DFT results

We ran r2SCAN+U with spin–orbit coupling on hole carriers in TiGeO3 (I4/m, #87) and found that its Seebeck coefficient at 600 K and a carrier concentration of 1e+18 cm⁻³ is 650 μV/K, its Seebeck coefficient at 600 K and a carrier concentration of 1e+19 cm⁻³ is 453 μV/K, its Seebeck coefficient at 600 K and a carrier concentration of 1e+20 cm⁻³ is 266 μV/K and its Seebeck coefficient at 600 K and a carrier concentration of 1e+21 cm⁻³ is 136 μV/K.
We ran r²SCAN on half-Heusler CoHfSb (at 600 K) and found that its median mean free path of heat-carrying phonons is 30 nm, its median group velocity vg of the heat carriers is 2.7 km/s and its median lifetime of heat-carrying phonons is 10 ps.